First-principles data

DFT-r2SCAN run on Ce1 O6 Pb1 Ra2 [R-3] finished: unit cell volume (hexagonal axes) = 509.7 Å³, number of formula units Z = 3
HSE06+D3(BJ) run on HfTiSnPtSe8 [P2/m] finished: unit cell volume = 268.0 Å³, number of formula units Z = 1
DFT-PBEsol run on Al2 In2 P1 Sb3 [R3m] finished: unit cell volume (hexagonal axes, 24 atoms) = 705.5 Å³
DFT-r2SCAN run on Ba1 Pt1 Si3 [I4mm] finished: unit cell volume (10 atoms) = 197.2 Å³, volume per atom = 19.72 Å³
r2SCAN+rVV10 run on HfAsH [P-6m2] finished: unit cell volume = 40.08 Å³, number of atoms in the cell = 3, volume per atom = 13.36 Å³
DFT-r2SCAN run on K4IrH6 [Im-3m] finished: unit cell volume = 490.2 Å³, number of atoms in the cell = 22
DFT-r2SCAN run on Ag4OF2 [I4/mmm] finished: unit cell volume = 226.5 Å³, number of atoms in the cell = 14
SevenNet-l3i5 (machine-learned potential) run on As1 Rh1 Th1 [F-43m] finished: unit cell volume (12 atoms) = 276.8 Å³
SevenNet-0 (machine-learned potential) run on Bi1 La1 O6 Sc2 [P4/mmm] finished: unit cell volume (Z = 1) = 135.1 Å³
rev-vdW-DF2 run on germanium carbide [P6_3/mmc] finished: unit cell volume (4 atoms) = 64.88 Å³, volume per atom = 16.22 Å³
DFT-PBEsol run on ScLiSe2 [P-421m] finished: unit cell volume = 163.4 Å³, number of atoms in the cell = 8
r2SCAN+rVV10 run on Ta1 W7 [P4/mmm] finished: unit cell volume (8 atoms) = 127.8 Å³